First-principles data

| compound | symmetry | method | remark | result |
|---|---|---|---|---|
| W₂LaGe₂C | P4/mmm | r2SCAN+SOC | - | volume of the unit cell (Z = 1) 101.9 Å³ |
| La3SmFe4O12 | Pm | PBE+U | - | cell volume 247.2 Å³; number of atoms in the cell 20; volume per atom 12.36 Å³ |
| AgPtBa₆ | Amm2 | optPBE-vdW | - | unit cell volume (16 atoms) 740.8 Å³; volume per atom 46.30 Å³ |
| ZrSiC₂ | P3m1 | PET-OMat-S (machine-learned potential) | - | unit cell volume (Z = 4) 215.8 Å³ |
| RuHfSr₂O₆ | P4/mmm | GGA-PBE | - | cell volume V 132.8 Å³; number of atoms in the cell 10; volume per atom 13.28 Å³ |
| ZrCaSiGeO₇ | P1 | rigid-ion Morse (force field) | - | unit cell volume 144.4 Å³; number of formula units Z 1 |
| Ho₂PmK₃S₆ | C2/m | r2SCAN+rVV10 | - | conventional cell volume (24 atoms) 618.0 Å³ |
| GaAl6PAs6 | Cm | AM05 | - | unit cell volume (Z = 2) 641.2 Å³ |
| NaCl-type BiPu | - | GGA-PBEsol | not the ground state | unit cell volume (Z = 4) 250.4 Å³ |
| GaBAs₂ | R3m | MACE-MPA-0 (machine-learned potential) | - | cell volume V (hexagonal axes) 225.7 Å³; number of atoms in the cell 12 |
| AlAgGeTe₄ | I-4 | r²SCAN | - | unit cell volume (Z = 2) 444.5 Å³; volume per atom 31.75 Å³ |
| L12 MnNi₃ | - | r²SCAN | - | volume of the conventional unit cell (4 atoms) 44.71 Å³ |
| Ga₂Au₄Sc₃ | Amm2 | r²SCAN | - | unit-cell volume (18 atoms) 330.7 Å³ |
| ordered Ga₀.₅Al₀.₅Sb | P-4m2 | GGA-PBE | - | unit cell volume 120.6 Å³; number of atoms in the cell 4 |
| TiCuAl2 | Imm2 | GGA-PBEsol | - | unit cell volume 117.1 Å³; number of formula units Z 2 |
| CdAgLuSe₃ | Imm2 | GGA-PBEsol | - | unit cell volume 268.4 Å³; number of atoms in the cell 12 |
| Al2Ga2PAs2Sb | P2 | GGA-PBE | - | volume of the conventional unit cell 195.4 Å³; number of formula units Z 1 |
| HfNF | P2₁/c | r²SCAN | - | volume of the unit cell 148.1 Å³; number of formula units Z 4 |
| Ti₄Ge₃C | P-43m | PET-MAD-S 1.6 (machine-learned potential) | - | unit cell volume (8 atoms) 167.8 Å³ |
| Ruddlesden-Popper PbBa₂O₄ | - | PBEsol+D3(BJ) | - | unit-cell volume 244.5 Å³; number of atoms in the cell 14 |
| body-centered cubic Ag | - | SevenNet-0 (machine-learned potential) | - | unit cell volume (2 atoms) 36.21 Å³; volume per atom 18.10 Å³ |
| Al₂Ga₃As₄P | R3m | r2SCAN+D4 | - | volume of the unit cell (hexagonal axes) 661.5 Å³; number of formula units Z 3 |
| AlPtMo | Cmmm | HSE | - | cell volume (12 atoms) 180.6 Å³ |
| ordered Al₀.₂₅In₀.₇₅P | P-43m | GGA-PBEsol | - | volume of the unit cell 192.2 Å³; number of atoms in the cell 8 |
| KFeO3 | R-3 | r²SCAN | - | unit-cell volume (hexagonal axes) 393.7 Å³; number of formula units Z 6; volume per atom 13.12 Å³ |
| PtAgSbS₃ | P2₁2₁2₁ | r2SCAN+rVV10 | - | unit cell volume (24 atoms) 508.1 Å³; volume per atom 21.17 Å³ |
| MnCuSe₂ | P3m1 | GGA-PBEsol | - | unit cell volume 88.00 Å³; number of atoms in the cell 4 |
| Tl2SrPbBr6 | R3 | SevenNet-l3i5 (machine-learned potential) | - | unit cell volume (hexagonal axes, Z = 3) 1217 Å³; volume per atom 40.58 Å³ |
| Ga₂InAgCl₈ | P-3 | r2SCAN+rVV10 | - | unit-cell volume (12 atoms) 312.0 Å³; volume per atom 26.00 Å³ |
| Pt₂ScGe | Cmcm | MS1 | - | conventional cell volume 261.8 Å³; number of formula units Z 4 |
| Rb₅Cl₅O₄ | C2/m | r2SCAN+rVV10 | - | volume of the unit cell 1344 Å³; number of atoms in the cell 56; volume per atom 24.00 Å³ |
| NaNCO | R3m | HSE | - | unit cell volume (hexagonal axes, 12 atoms) 173.8 Å³ |